| Crystal | Symmetry | Functional | Result |
|---|---|---|---|
| Be₄CdS₅ | I4̄m2, no. 119 | PBEsol | cell volume 318.5 Å³; number of atoms in the cell 20 |
| MnCo4Al2In | Pmmm | PET-OMat-S (machine-learned potential) | cell volume 100.7 Å³; number of atoms in the cell 8 |
| GeSbTe3 | R-3 | rVV10 | cell volume (hexagonal axes) 1011 Å³; number of formula units Z 6; volume per atom 33.69 Å³ |
| MoSCl | F4̄3m, no. 216 | r2SCAN | cell volume 929.3 Å³; number of atoms in the cell 48 |